Calculated properties

At the r²SCAN level, ordered Mg0.5Zn0.5RhGa (space group No. 164) shows a volume of the unit cell (6 atoms) of 86.17 Å³.
According to MACE-MPA-0 (machine-learned potential), Mn1 N2 Sc6 Zn1 (space group No. 155) has a unit cell volume (hexagonal axes, Z = 3) of 508.5 Å³.
According to PBE+D4, Li2O (space group Fm-3m) has a unit cell volume of 97.03 Å³ and a number of atoms in the cell of 12.
At the r²SCAN level, Li2VNbO6 (space group Fm-3m) shows a unit cell volume (40 atoms) of 442.4 Å³ and a volume per atom of 11.06 Å³.
According to r2SCAN+U, F9 Mg2 Ni1 Tl3 (space group No. 164) has a unit cell volume (15 atoms) of 204.3 Å³.
At the GGA-PBEsol level, ordered Ga0.5Al0.5P (space group No. 115) shows a conventional cell volume of 81.16 Å³ and a number of atoms in the cell of 4.
At the PET-OMAD-S (machine-learned potential) level, ordered Ga0.8Al0.2N (space group No. 119) shows a cell volume V of 224.0 Å³ and a number of atoms in the cell of 20.
According to r2SCAN+U, V3TcO6 (space group R3) has a unit cell volume (hexagonal axes, 30 atoms) of 308.7 Å³.
At the MACE-MPA-0 (machine-learned potential) level, KNa2H3 (space group Immm) shows a unit-cell volume of 204.5 Å³ and a number of atoms in the cell of 12.
At the PET-MAD-S 1.6 (machine-learned potential) level, SrHgAsBr (space group Pmm2) shows a unit-cell volume of 125.5 Å³, a number of atoms in the cell of 4 and a volume per atom of 31.38 Å³.
According to optB86b-vdW, IrRhZnGa (space group F-43m) has a volume of the conventional unit cell (Z = 4) of 218.3 Å³ and a volume per atom of 13.64 Å³.
According to PET-OMat-S (machine-learned potential), PtCu6Ga (space group P-6m2) has a unit cell volume (8 atoms) of 102.4 Å³.